DFT results

V6ZnAu in Pm-3 / DFT-PBEsol (remark: another spin order may be lower) / net magnetic moment: 1.69 μB per formula unit
orthorhombic NbCrP in No. 62 / DFT-PBE / net magnetic moment: 1.44 μB/formula unit